a-In40O60, substitutional nickel impurity at the indium site
functional: DFT-HSE06
remark: this method failed its lab check; a learned potential made the glass
standard deviation over sites of the transition level above valence band (0/-1): 0.27 eV

amorphous Nb2O5, S on O's site
functional: DFT-HSE06
remark: this method failed its lab check; a learned potential made the glass
standard deviation over sites of the transition level above valence band (+2/+1): 0.27 eV
standard deviation over sites of the transition level above valence band (+1/0): 0.16 eV
standard deviation over sites of the transition level above valence band (0/-1): 0.19 eV
standard deviation over sites of the transition level above valence band (+2/0): 0.17 eV

a-Y40O60, substitutional carbon impurity at the oxygen site
functional: DFT-HSE06
remark: this method failed its lab check; a learned potential made the glass
standard deviation over sites of the transition level above valence band (0/-2): 0.16 eV
standard deviation over sites of the transition level above valence band (+1/-2): 0.15 eV

a-Zr33.33O66.67, substitutional barium impurity at the zirconium site
functional: DFT-HSE06
remark: this method failed its lab check; a learned potential made the glass
standard deviation over sites of the transition level above valence band (0/-1): 0.39 eV
standard deviation over sites of the transition level above valence band (-1/-2): 0.17 eV
standard deviation over sites of the transition level above valence band (0/-2): 0.19 eV